Calculated properties

crystal	space group	functional	result
Ga2AlN3	Imm2	r2SCAN	cell volume (12 atoms) 132.6 Å³; volume per atom 11.05 Å³
Ge₂O₆SrV	Pbcn, no. 60	r2SCAN+U	cell volume (40 atoms) 508.4 Å³
HfLa₂O₆Zn	P2₁/c, no. 14	r2SCANh	cell volume (Z = 2) 264.2 Å³
BMgMnO₄	P2₁/c, no. 14	r2SCAN+U+rVV10	cell volume 269.1 Å³; number of formula units Z 4
NdO₆Sc₂Y	Pm, no. 6	r2SCAN	cell volume 387.6 Å³; number of atoms in the cell 30
K₂RbTaTe₄	I4̄2m, no. 121	r2SCAN+rVV10	cell volume (Z = 2) 625.3 Å³; volume per atom 39.08 Å³
AlAu₂La₂	C2/m, no. 12	r2SCAN	cell volume 505.2 Å³; number of formula units Z 4
Pt₂Sc₃Zn	P4/mmm, no. 123	r2SCAN	cell volume 107.3 Å³; number of formula units Z 1
Al₂IrRh₃W₂	Cmmm, no. 65	r2SCAN	cell volume (32 atoms) 446.3 Å³
Mg3Pt4In4	Immm	r2SCAN	cell volume 415.1 Å³; number of formula units Z 2
AuO₈RbSe₂	P1̄, no. 2	r2SCAN	cell volume (12 atoms) 194.0 Å³
C4H4KN3O5	P21/c	r2SCAN+rVV10	cell volume (68 atoms) 721.5 Å³
TaMo2	I4/mmm	r2SCAN	cell volume 97.92 Å³; number of formula units Z 2
O₆Pb₂SnTi	Pmm2, no. 25	r2SCAN	cell volume 132.4 Å³; number of atoms in the cell 10
H₂O₉Si₄	P2₁, no. 4	r2SCAN+rVV10	cell volume (Z = 2) 375.6 Å³
Ta₂V₅	I4/mmm, no. 139	r2SCAN+D3(BJ)-ATM	cell volume 204.1 Å³; number of atoms in the cell 14
Fe2Co	Fmmm	PBEsol	cell volume (12 atoms) 131.6 Å³
AlAs₃In₂	Cmcm, no. 63	MACE-MPA-0 (machine-learned potential)	cell volume 524.4 Å³; number of atoms in the cell 24
GaPS₂Zn₂	Imm2, no. 44	r2SCAN+rVV10	cell volume (12 atoms) 236.2 Å³
SmAgAs2	Pnma	r2SCAN	cell volume 341.3 Å³; number of atoms in the cell 16
HgCd3Zn2Te2Se4	P-4m2	r2SCAN+rVV10	cell volume (12 atoms) 339.0 Å³; volume per atom 28.25 Å³
RhTi₃	Pm3̄n, no. 223	OFR2	cell volume 123.3 Å³; number of atoms in the cell 8
C₂VW	Imm2, no. 44	r2SCAN	cell volume 79.11 Å³; number of formula units Z 2
NSc₃Y	Pm3̄m, no. 221	PBEsol	cell volume (Z = 1) 96.07 Å³; volume per atom 19.21 Å³